First-principles data

With DFT-r2SCAN, we obtain for Mg2Cr3VS8 in R-3m a vibrational entropy (50 K) of 17 J/(mol K), a vibrational entropy (100 K) of 77 J/(mol K), a vibrational entropy (200 K) of 220 J/(mol K), a vibrational entropy (298 K) of 335 J/(mol K), a vibrational entropy (600 K) of 563 J/(mol K) and a vibrational entropy (1000 K) of 736 J/(mol K).

Calculations on the HfWTi2O8 (0 1 0) surface in Cmmm (d_slab = 10.0 Å) with PBEsol+DMFT yield an electronic heat capacity coefficient γ of 28.55 mJ/(mol K²).

With DFT-r2SCAN, we obtain for C40 titanium disilicide (TiSi2) in P6222 a vibrational entropy (50 K) of 1.2 J/(mol K), a vibrational entropy (100 K) of 10.2 J/(mol K), a vibrational entropy (200 K) of 38.1 J/(mol K), a vibrational entropy (298 K) of 62.1 J/(mol K), a vibrational entropy (600 K) of 110.4 J/(mol K) and a vibrational entropy (1000 K) of 147.6 J/(mol K). Measurements on TiSi2 (orthorhombic, Fddd) find a standard entropy of 61.1 J/(mol K) (298 K).

With PET-MAD, harmonic, at constant volume, on a structure that the potential relaxed and DFT didn't, we obtain for BaW2O7 in P21/c a harmonic heat capacity at 298 K by a learned potential of 188 J/(mol K).

Calculations on ScHfCr4 in F222 with DFT-r2SCAN yield an energy above hull of 157 meV/atom, a cohesive energy of 3.90 eV/atom, a states at Fermi level of 1.03 per eV per atom, an unenhanced Sommerfeld coefficient of 14.52 mJ/(mol K²), a density of 6.96 g/cm³ and a formation energy with spin-orbit coupling of 0.154 eV/atom.

Calculations on Ti2AlN in P63/mmc (+1.6% uniaxial strain along [0001]) with PBEsol+DMFT yield an electronic heat capacity coefficient γ of 5.068 mJ/(mol K²). As measured, unstrained Ti2AlN (MAX phase, P63/mmc) has a Sommerfeld coefficient of 5.92 mJ/(mol K²) (low-temperature heat capacity).

Calculations on Zr3Cu2Si4 in C2/m with DFT-r2SCAN yield an energy above hull of 36 meV/atom, a cohesive energy of 5.51 eV/atom, a states at Fermi level of 0.21 per eV per atom, an unenhanced Sommerfeld coefficient of 4.50 mJ/(mol K²) and a density of 6.01 g/cm³.

With DFT-r2SCAN, we obtain for Y2CuInS4 in Cmcm a vibrational entropy (50 K) of 40.8 J/(mol K), a vibrational entropy (100 K) of 104.8 J/(mol K), a vibrational entropy (200 K) of 210.4 J/(mol K), a vibrational entropy (298 K) of 282.4 J/(mol K), a vibrational entropy (600 K) of 416.8 J/(mol K) and a vibrational entropy (1000 K) of 517.6 J/(mol K).

Calculations on Cs5Np2F12 in P-1 with r2SCAN+U yield an energy above hull of 22 meV/atom, a states at Fermi level of 0.46 per eV per atom, an unenhanced Sommerfeld coefficient of 20.7 mJ/(mol K²), a density of 5.42 g/cm³ and a states at Fermi level with spin-orbit coupling of 0.50 per eV per atom.

With PBEsol+DMFT, we obtain for Ru2Ni2Co in Immm an electronic heat capacity coefficient γ of 31.190 mJ/(mol K²).

With PBEsol+DMFT, we obtain for Ta3V2W in Cmmm an electronic heat capacity coefficient γ of 22.728 mJ/(mol K²).

With DFT-r2SCAN, we obtain for SrNi2Sn in P63/mmc an energy above hull of 77 meV/atom, a cohesive energy of 3.91 eV/atom, a states at Fermi level of 0.58 per eV per atom, an unenhanced Sommerfeld coefficient of 5.48 mJ/(mol K²), a density of 6.23 g/cm³ and a formation energy with spin-orbit coupling of -0.321 eV/atom.

Calculations on Y3Mg2Au3Sn in Amm2 with DFT-r2SCAN yield an energy above hull of 0.0 meV/atom, a cohesive energy of 4.08 eV/atom, a states at Fermi level of 0.47 per eV per atom, an unenhanced Sommerfeld coefficient of 9.99 mJ/(mol K²), a density of 8.34 g/cm³ and a formation energy with spin-orbit coupling of -0.848 eV/atom.

Calculations on CuAl2 with 2/8 of the Cu sublattice occupied by Au with DFT-r2SCAN (remark: it fails the test of stability) yield a volume change on forming from the elements of 1.32 %, a heat of formation of -0.167 eV/atom and an energy above competing phases of 0.075 eV/atom.

Calculations on VWAsP in Pmn21 with PBEsol+DMFT yield an electronic heat capacity coefficient γ of 7.028 mJ/(mol K²).

With PBEsol+DMFT, we obtain for V2Se5 in C2/c an electronic heat capacity coefficient γ of 37.555 mJ/(mol K²).

Calculations on indium niobate (InNbO4) in Cmcm with DFT-PBEsol yield a lowest optical phonon at the zone centre (negative if imaginary) of 105.7 cm⁻¹, a mean linear thermal expansion coefficient at 300 K of 4.963 10⁻⁶/K, a mean Grüneisen parameter at 300 K of 0.448, a heat capacity at constant pressure at 300 K of 115.02 J/(mol K) and an entropy at 298.15 K of 127.20 J/(mol K).

Calculations on Y6AlSe3S2 in C2/m with DFT-r2SCAN yield an energy above hull of 46 meV/atom, a cohesive energy of 5.30 eV/atom, a states at Fermi level of 0.40 per eV per atom, an unenhanced Sommerfeld coefficient of 11.2 mJ/(mol K²) and a density of 5.05 g/cm³.

Calculations on Ta3VC2P2 in P-3m1 with PBEsol+DMFT yield an electronic heat capacity coefficient γ of 7.592 mJ/(mol K²).

With DFT-r2SCAN, we obtain for YAu4Bi in P6/mmm an energy above hull of 72 meV/atom, a cohesive energy of 3.79 eV/atom, a states at Fermi level of 0.39 per eV per atom, an unenhanced Sommerfeld coefficient of 5.52 mJ/(mol K²), a density of 13.98 g/cm³ and a formation energy with spin-orbit coupling of -0.428 eV/atom.

With r2SCAN+U, we obtain for NaNi(CO3)2 in R-3 an energy above hull of 36 meV/atom, a states at Fermi level of 0.17 per eV per atom, an unenhanced Sommerfeld coefficient of 4.0 mJ/(mol K²) and a density of 3.26 g/cm³.

Calculations on Ca3Pd8Ga in R3m with DFT-r2SCAN yield an energy above hull of 99 meV/atom, a cohesive energy of 4.09 eV/atom, a states at Fermi level of 0.40 per eV per atom, an unenhanced Sommerfeld coefficient of 11.4 mJ/(mol K²) and a density of 7.84 g/cm³.

With PBEsol+DMFT, we obtain for Ti2VTa3Ge3 in Amm2 an electronic heat capacity coefficient γ of 19.908 mJ/(mol K²).

With PBEsol+DMFT, we obtain for Co3Si in P63/mmc an electronic heat capacity coefficient γ of 18.960 mJ/(mol K²).

With DFT-r2SCAN, we obtain for Ca2Pt2Zn3 in C2/m an energy above hull of 28 meV/atom, a cohesive energy of 3.58 eV/atom, a states at Fermi level of 0.45 per eV per atom, an unenhanced Sommerfeld coefficient of 7.42 mJ/(mol K²), a density of 8.07 g/cm³ and a formation energy with spin-orbit coupling of -0.711 eV/atom.

Calculations on a-Si22Sb12Te27Se39 (at.%) with r2SCAN+rVV10 (remark: a learned potential made the glass) yield a vibrational entropy at 300 K of 4.88 k_B per atom and a zero-point energy of 31.1 meV/atom.

With PBEsol+DMFT, we obtain for the Cr5Co (1 0 0) surface in Cmmm (d_slab = 5.9 Å) an electronic heat capacity coefficient γ of 61.26 mJ/(mol K²).

Calculations on Mg2ZnO3 in P-3m1 with DFT-r2SCAN yield a vibrational entropy (50 K) of 2.4 J/(mol K), a vibrational entropy (100 K) of 15.6 J/(mol K), a vibrational entropy (200 K) of 58.8 J/(mol K), a vibrational entropy (298 K) of 99.6 J/(mol K), a vibrational entropy (600 K) of 190.8 J/(mol K) and a vibrational entropy (1000 K) of 264.0 J/(mol K).

With PET-MAD, harmonic, on a structure that the potential relaxed and DFT didn't, we obtain for Sr4ZnO5 in Pca21 a ratio of the lowest phonon gap's upper edge to its lower (1 if there is no gap) by a learned potential of 1, a zero-point energy by a learned potential of 44.2 meV per atom and a vibrational entropy at 298 K by a learned potential of 268 J/(mol K).

With r2SCAN+rVV10, we obtain for Li2CeBr6 in P-31m a vibrational entropy (50 K) of 71.1 J/(mol K), a vibrational entropy (100 K) of 166.5 J/(mol K), a vibrational entropy (200 K) of 297.9 J/(mol K), a vibrational entropy (298 K) of 381.6 J/(mol K), a vibrational entropy (600 K) of 535.5 J/(mol K) and a vibrational entropy (1000 K) of 649.8 J/(mol K).

With DFT-r2SCAN, we obtain for MgPd3Al2 in P4/mmm an energy above hull of 3 meV/atom, a cohesive energy of 4.40 eV/atom, a states at Fermi level of 0.32 per eV per atom, an unenhanced Sommerfeld coefficient of 4.56 mJ/(mol K²) and a density of 7.44 g/cm³.

Calculations on Pt2Ni2CuRu3 in Fmmm (+2% (001) biaxial strain, out-of-plane dimension fixed) with PBEsol+DMFT yield an electronic heat capacity coefficient γ of 48.496 mJ/(mol K²).